Q: What does PET-OMat-S+D3(BJ) (machine-learned potential) give for Cd₂HgS₃ (I4̄m2)?
A: The cell volume (Z = 2) is 305.2 Å³ and the volume per atom is 25.44 Å³.

Task: estimate the r2SCAN+rVV10 result for bismuth orthoborate (P3₂).
Answer: cell volume V 187.2 Å³ and number of atoms in the cell 15

Q: What does GGA-PBEsol give for K₂ZnS₂ (Ibam)?
A: The unit cell volume is 511.1 Å³ and the number of formula units Z is 4.

Q: What does MS-PBEl give for SrNbPO2 (P4/mmm)?
A: The unit cell volume is 84.33 Å³ and the number of formula units Z is 1.

Task: estimate the DFT-LDA result for Hf₂CN (I4₁/amd).
Answer: unit cell volume 184.8 Å³ and number of formula units Z 4

Q: What does GGA-PBEsol give for ordered ZnSn₀.₂₅Si₀.₇₅P₂ (C2)?
A: The volume of the conventional unit cell is 626.8 Å³ and the number of atoms in the cell is 32.

Task: estimate the GGA-PBEsol result for Ti₄Al₃ (P6/mmm).
Answer: cell volume 111.3 Å³ and number of formula units Z 1

Task: estimate the HSEsol result for Si₂CS₂ (I4̄m2).
Answer: unit cell volume (10 atoms) 167.5 Å³

Task: estimate the MACE-MPA-0 (machine-learned potential) result for Al3Pt2 (P-3m1).
Answer: unit-cell volume (5 atoms) 80.80 Å³

Q: What does r²SCAN give for Mg₃Ta₂Mo₂Si₂N₁₀ (P3̄m1)?
A: The volume of the conventional unit cell (Z = 1) is 194.4 Å³.

Q: What does DFT-LDA give for wurtzite cadmium sulfide (P6₃mc)?
A: The unit cell volume (Z = 2) is 95.93 Å³ and the volume per atom is 23.98 Å³.

Task: estimate the HSE result for K2NaP (P63/mmc).
Answer: unit-cell volume (Z = 2) 244.3 Å³

Task: estimate the rVV10 result for TiPt₃S₈ (P3̄m1).
Answer: volume of the unit cell 233.6 Å³ and number of formula units Z 1

Task: estimate the GGA-PBEsol result for HfZrRh₂As₂ (P4̄m2).
Answer: unit-cell volume 109.2 Å³ and number of formula units Z 1

Task: estimate the PET-OMAD-S (machine-learned potential) result for stumpflite (PtSb).
Answer: conventional cell volume 82.35 Å³ and number of formula units Z 2

Task: estimate the HSE result for Cu3NiO6 (C2/m).
Answer: conventional cell volume 208.8 Å³, number of formula units Z 2 and volume per atom 10.44 Å³